Q: What does GGA-PBEsol give for substitutional Co on the Zn site (CoZn) (6-fold site) in cubic Ti3Zn3N in Fd-3m (substituted fraction x = 1/12)?
A: The electronic DOS in a window of about ±0.4 eV centered on the Fermi energy is 0.727 states/eV per atom.

Task: estimate the r²SCAN result for substitutional Sn on the Al site (SnAl) in orthorhombic PtPd2Al in Fmmm (substituted fraction x = 1/8).
Answer: electronic DOS in a window of about ±0.4 eV centered on the Fermi energy 0.526 states/eV per atom

Q: What does MS1 give for ScPdSi in Pnma?
A: The electronic DOS in a window of about ±0.4 eV centered on the Fermi energy is 0.580 states/eV per atom.

Task: estimate the GGA-PBEsol result for orthorhombic Ta6MoW4Fe in Imm2.
Answer: electronic DOS in a window of about ±0.4 eV centered on the Fermi energy 0.602 states/eV per atom

Task: estimate the r²SCAN result for monoclinic BiSb3Te6 in C2/m (C2/m-ordered, unlike-pair fraction 37%).
Answer: electronic DOS in a window of about ±0.4 eV centered on the Fermi energy 0.565 states/eV per atom

Q: What does rev-vdW-DF2 give for substitutional Si on the As site (SiAs) in hexagonal ordered AlP0.5As0.5 in P-6m2 (substituted fraction x = 1/9)?
A: The electronic DOS in a window of about ±0.4 eV centered on the Fermi energy is 0.227 states/eV per atom.

Q: What does r²SCAN give for substitutional Zr on the Ta site (ZrTa) in hexagonal Ta2IrGa3 in P6_3/mmc (substituted fraction x = 1/12)?
A: The electronic DOS in a window of about ±0.4 eV centered on the Fermi energy is 0.490 states/eV per atom.

Q: What does mBEEF give for trigonal GeSi8C3 in P3m1?
A: The electronic DOS in a window of about ±0.4 eV centered on the Fermi energy is 0.136 states/eV per atom.

Q: What does r²SCAN give for orthorhombic Sr2Pt4Zn3Ga in C222?
A: The electronic DOS in a window of about ±0.4 eV centered on the Fermi energy is 0.323 states/eV per atom.

Q: What does r²SCAN give for Mn substituting for Ru (site 1 of 2) in RuCu3O6 in R-3 (1 in 4) (remark: doubtful: the average over energy may be far from the value at the Fermi level itself, and can even change the other way)?
A: The electronic DOS in a window of about ±0.4 eV centered on the Fermi energy is 0.394 states/eV per atom.

Q: What does GGA-PBEsol give for substitutional Hf on the W site (HfW) in monoclinic WAs2 in C2/m (substituted fraction x = 1/12)?
A: The electronic DOS in a window of about ±0.4 eV centered on the Fermi energy is 0.404 states/eV per atom.

Q: What does r2SCAN+D3(BJ) give for tetragonal TaNbSe in P4mm (P4mm-ordered, unlike-pair fraction 54%)?
A: The electronic DOS in a window of about ±0.4 eV centered on the Fermi energy is 0.539 states/eV per atom.